Simulation summary

r2SCAN predicts that La2EuPt3Pb3 (Amm2) has an energy above hull of 0.0 meV/atom, a cohesive energy of 4.91 eV/atom, a states at Fermi level of 0.50 per eV per atom, an unenhanced Sommerfeld coefficient of 10.53 mJ/(mol K²), a density of 12.21 g/cm³ and a formation energy with spin-orbit coupling of -0.939 eV/atom.
PET-OMat, harmonic, on a structure that the potential relaxed and DFT didn't predicts that In2MoO5 (C2/c) has a ratio of the lowest phonon gap's upper edge to its lower (1 if there is no gap) by a learned potential of 1.07, a zero-point energy by a learned potential of 60.5 meV per atom and a vibrational entropy at 298 K by a learned potential of 170.4 J/(mol K).
r2SCAN predicts that tetragonal Ca-Ir-In-Sn compound Ca2Ir4InSn3 (P-4m2) has an energy above hull of 36 meV/atom, a cohesive energy of 4.97 eV/atom, a states at Fermi level of 0.42 per eV per atom, an unenhanced Sommerfeld coefficient of 9.8 mJ/(mol K²), a density of 10.25 g/cm³ and a formation energy with spin-orbit coupling of -0.464 eV/atom.
r2SCAN gives SrMg2Ga2 (I4/mmm) an energy above hull of 0.0 meV/atom, a cohesive energy of 2.57 eV/atom, a states at Fermi level of 0.42 per eV per atom, an unenhanced Sommerfeld coefficient of 4.95 mJ/(mol K²) and a density of 3.81 g/cm³.
PBEsol+DMFT gives orthorhombic ordered Zr1.5Ti0.5N (Amm2) an electronic heat capacity coefficient γ of 4.104 mJ/(mol K²).
r2SCAN gives triclinic NaRh2(P2O7)2 (P-1) an energy above hull of 0.0 meV/atom, a cohesive energy of 5.07 eV/atom, a states at Fermi level of 0.28 per eV per atom, an unenhanced Sommerfeld coefficient of 13.9 mJ/(mol K²) and a density of 3.85 g/cm³.
r2SCAN predicts that orthorhombic Sr-Zn-In compound Sr3Zn9In2 (Immm) has an energy above hull of 90 meV/atom, a cohesive energy of 1.92 eV/atom, a states at Fermi level of 0.45 per eV per atom, an unenhanced Sommerfeld coefficient of 14.8 mJ/(mol K²) and a density of 6.07 g/cm³.
r2SCAN gives orthorhombic Sc-Rh-Cu compound Sc2RhCu (Pmma) an energy above hull of 1 meV/atom, a cohesive energy of 5.02 eV/atom, a states at Fermi level of 0.52 per eV per atom, an unenhanced Sommerfeld coefficient of 4.96 mJ/(mol K²) and a density of 6.34 g/cm³.
PBEsol+DMFT at 600 K with a fixed double counting gives triclinic Ti4GeSi7 (P-1) a magnetic ions' share of the states at the poorer edge of the gap by DMFT, taken as 0 if there is no gap or a wide band sets it of 0.00 % and an electronic heat capacity coefficient by DMFT of 7 mJ/(mol K²).
r2SCAN gives hexagonal hafnium copper antimonide Hf5CuSb3 (P6_3/mcm) an isochoric heat capacity (50 K) of 87.3 J/(mol K), an isochoric heat capacity (100 K) of 167.4 J/(mol K), an isochoric heat capacity (200 K) of 207.9 J/(mol K), an isochoric heat capacity (298 K) of 216.9 J/(mol K), an isochoric heat capacity (600 K) of 222.3 J/(mol K) and an isochoric heat capacity (1000 K) of 224.1 J/(mol K).
r²SCAN, harmonic, at constant volume predicts that trigonal Zr2(CN2)N2 (P-3m1) has a harmonic heat capacity at 298 K by r2SCAN of 118.3 J/(mol K).
r²SCAN, harmonic, at constant volume predicts that Li2Mg3Si2 (R3m) (element: Li) has a harmonic heat capacity at 298 K by r2SCAN of 154.0 J/(mol K).